- Ti$_{2}$RuC$_{2}$N (P$\bar{3}$m1), on the lattice of HfTi2C2N: LDA DOS within ~0.2 eV of E$_{F}$ 0.781 states/eV per atom